Compound	Space group	Method	Remark	Result
brannerite-type MgV2O6	-	RPBE	it relaxed far from the starting structure	unit cell volume (Z = 2) 303.8 Å³
monoclinic MgCdTeS	#8	r2SCAN meta-GGA	-	unit cell volume (16 atoms) 458.1 Å³
cubic Mg5Rh6As6	#229	GGA-PBEsol	-	unit cell volume (34 atoms) 547.7 Å³
Cd3Hg3Se5Te	P3m1	r2SCAN meta-GGA	-	unit cell volume (Z = 1) 363.2 Å³
orthorhombic CsCuSe	#63	HSE06 hybrid DFT	-	unit cell volume (12 atoms) 433.2 Å³
L12 TiRh3	-	GGA-PBEsol	-	unit cell volume 54.82 Å³; number of formula units Z 1; volume per atom 13.70 Å³
HoMn2Si2	I4/mmm	GGA-PBEsol	-	unit cell volume 150.0 Å³; number of formula units Z 2; volume per atom 15.00 Å³
rhombohedral SbAs	#160	RPBE	-	unit cell volume (hexagonal axes) 170.5 Å³; number of atoms in the cell 6
tetragonal Ti4TaGe3	#140	r2SCAN meta-GGA	-	unit cell volume (Z = 4) 516.2 Å³; volume per atom 16.13 Å³
monoclinic K2Si4O9	#5	r²SCAN+rVV10	-	unit cell volume 470.1 Å³; number of formula units Z 2
tetragonal IrCuO4	#109	r2SCAN meta-GGA	-	unit cell volume (24 atoms) 243.2 Å³; volume per atom 10.13 Å³
tetragonal VMnGa	#107	MACE-MPA-0 (machine-learned potential)	-	unit cell volume (Z = 2) 77.77 Å³
bcc Ta	-	EAM (force field)	-	unit cell volume (2 atoms) 36.02 Å³
hexagonal Na2Ta3O6	#189	r²SCAN+rVV10	-	unit cell volume (11 atoms) 130.1 Å³; volume per atom 11.83 Å³
tetragonal Be2SnSiP4	#82	PET-OMat-S (machine-learned potential)	-	unit cell volume 294.9 Å³; number of atoms in the cell 16; volume per atom 18.43 Å³
rhombohedral RuCo2NiSi8	#160	GFN1-xTB (tight binding)	-	unit cell volume (hexagonal axes) 527.2 Å³; number of formula units Z 3
monoclinic Ba6SbB3S12	#14	r²SCAN+rVV10	-	unit cell volume (Z = 4) 2238 Å³
monoclinic HfTaNbTe6	#8	r²SCAN+D3(BJ)	-	unit cell volume (18 atoms) 501.7 Å³
cubic Na2S	-	r²SCAN+rVV10	-	unit cell volume (12 atoms) 270.4 Å³
monoclinic MgPb4Se5	#12	r2SCAN meta-GGA	-	unit cell volume 555.2 Å³; number of formula units Z 2
tetragonal K2Na2SSe	#99	LAK	-	unit cell volume (6 atoms) 161.8 Å³
HMnO2	Cmcm	r2SCAN meta-GGA	-	unit cell volume (Z = 4) 139.5 Å³
monoclinic PtGeO3	#9	GGA-PBEsol	-	unit cell volume (20 atoms) 234.9 Å³
trigonal TiSi2S6	#162	HISS	-	unit cell volume 151.6 Å³; number of atoms in the cell 9